Crystal	Symmetry	System	Theory	Calculated energy gap [eV]	lab value
FeBi2	I4/mcm	(101) surface, 8.7 Å film	PBEsol+DMFT	0.0	-
alpha-Pb₃V₂O₈	-	-	GW (G₀W₀@r2SCAN)	4.6	-
monoclinic BaBiO₃	C2/m	biaxial ε_∥ = -1%, (001) plane	r2SCAN+SOC	0.2	-
Ir-Pt compound IrPt	-	(001) film, about 8 Å thick, with nickel in place of the outermost iridium	HSE06	0.0	-
Li2CdSnTe4	I-42m	-	HSE06	1.6	-
C₆H₁₁NO₂	Pna2₁	-	M06-SX	7.0	-
Mg-Ti-Ru-Ir compound MgTiRuIr	F-43m	biaxial ε_∥ = +1%, (111) plane	LDA+SOC	0.0	-
CaB₂Se₆	Cmce	-	r2SCAN+rVV10	1.6	-
vanadium oxide (V₂O₅)	P-1	at 6 GPa	HISS	4.0	V2O5 (orthorhombic, Pmmn) at ambient pressure: optical gap 2.2 eV (single crystal, optical absorption edge)
Sr12Ag2TlIn	Cmmm	-	HSE06	0.0	-
MgLa2TiO6	R-3	-	LMBJ	4.2	-
CdIn₂Cl₂F₂	C2/m	-	r2SCAN+rVV10	2.6	-